{"compound": "Cs3Cd2GeCl9", "space_group": "P-3m1", "method": "r2SCAN+rVV10", "unit cell volume (Z = 1) [Å³]": 428.6, "volume per atom [Å³]": 28.57}